Al3La4O10 (I4/mmm) was studied in r2SCAN, where its absorption cross section per unit volume of a small sphere in water from 400 to 700 nm equals 5.6 μm²/μm³ and its absorption cross section per unit volume of a small sphere in water from 700 to 1350 nm equals 6.7 μm²/μm³.